DFT results

When Ge–Sb–Se glass (23 at.% Ge, 18 at.% Sb and 59 at.% Se) is calculated with r2SCAN with HSE06's shift (remark: a learned potential made the glass), the refractive index at 1550 nm is 3.090. We ran r2SCAN with HSE06's shift on Ge–Sb–Se glass (27 at.% Ge, 40 at.% Sb and 33 at.% Se) (remark: a learned potential made the glass) and found that its refractive index at 1550 nm is 4.588. We ran r2SCAN with HSE06's shift on In–Se glass (12 at.% In and 88 at.% Se) and found that its refractive index at 1550 nm is 2.811. When amorphous Ge33As23Se44 is calculated with r2SCAN with HSE06's shift (remark: a learned potential made the glass), the refractive index at 1550 nm is 3.223. We ran r2SCAN with HSE06's shift on As–Sb–Se glass (32 at.% As, 36 at.% Sb and 32 at.% Se) (remark: a learned potential made the glass) and found that its refractive index at 1550 nm is 4.449. When amorphous Ge29As22Te49 is calculated with r2SCAN with HSE06's shift (remark: a learned potential made the glass), the refractive index at 1550 nm is 4.377. When Sb–Se glass (47 at.% Sb and 53 at.% Se) is calculated with r2SCAN with HSE06's shift (remark: a learned potential made the glass), the refractive index at 1550 nm is 3.583. We ran r2SCAN with HSE06's shift on In–As–Se glass (16 at.% In, 5 at.% As and 79 at.% Se) (remark: a learned potential made the glass) and found that its refractive index at 1550 nm is 2.918.